First-principles data

- ZrSSe (P2_1/m): PBE+D3(BJ) unit cell volume (12 atoms) 277.9 Å³
- GdMnOsH6 (F-43m): r2SCAN unit cell volume 333.0 Å³, number of formula units Z 4
- MoTiN2 (molybdenum titanium nitride) (R-3m): PET-OMat-S (machine-learned potential) unit cell volume (hexagonal axes, Z = 3) 118.1 Å³
- ordered Ge0.75Si0.25 (Imm2): SevenNet-0 (machine-learned potential) unit cell volume 365.1 Å³, number of atoms in the cell 16